Calculated properties

At the GGA-PBEsol level, Cu3CdZn2O6 (P3m1) shows a cell volume V (Z = 1) of 144.3 Å³.
According to r²SCAN, tetragonal V₅ReFe₄ (P4/mmm, #123) (remark: doubtful) has a cell volume V (10 atoms) of 129.6 Å³.
At the GGA-PBEsol level, orthorhombic Mg₂Cd₃ZnS₆ (C222, #21) shows a cell volume V (Z = 2) of 551.5 Å³.
At the r²SCAN level, tetragonal Ba₂Sb (I4/mmm, #139) shows a cell volume V of 523.3 Å³, a number of formula units Z of 4 and a volume per atom of 43.61 Å³.
According to r²SCAN, hexagonal WRu₃ (P6₃/mmc, #194) has a cell volume V (Z = 2) of 112.3 Å³.
According to r²SCAN, EuGe2-type SrGe₂ has a cell volume V (3 atoms) of 76.11 Å³ and a volume per atom of 25.37 Å³.
According to HSE, orthorhombic CaPb₁₅Zr₁₆O₄₈ (Imm2, #44) has a cell volume V (Z = 2) of 2307 Å³ and a volume per atom of 14.42 Å³.
At the SevenNet-0 (machine-learned potential) level, tetragonal RbScCuN₂ (P-4m2, #115) shows a cell volume V (5 atoms) of 94.04 Å³.
According to GGA-PBEsol, Ag4SiGeSeS5 (Cm) has a cell volume V of 520.0 Å³ and a number of formula units Z of 2.
At the GGA-PBEsol level, tetragonal VFe₄S₄ (I4/m, #87) shows a cell volume V (18 atoms) of 225.6 Å³.
According to r²SCAN+U+rVV10, monoclinic V(AsO₄)F (C2/c, #15) has a cell volume V of 338.5 Å³ and a number of atoms in the cell of 28.
According to GGA-PBE, hcp Al (P6₃/mmc, #194) has a cell volume V of 33.35 Å³ and a number of atoms in the cell of 2.
According to revTPSS, rhombohedral AgAl₅ (R-3m, #166) has a cell volume V (hexagonal axes, Z = 3) of 290.5 Å³.
At the r²SCAN level, orthorhombic Hf₂TaO₂N₃ (Cmcm, #63) shows a cell volume V (32 atoms) of 431.0 Å³.
According to DFT-LDA, tetragonal LiZnPS₄ (I-4, #82) has a cell volume V of 278.8 Å³, a number of formula units Z of 2 and a volume per atom of 19.92 Å³.
According to PET-OMat-S (machine-learned potential), tetragonal HfZrN₂ (P4mm, #99) has a cell volume V of 142.8 Å³ and a number of formula units Z of 3.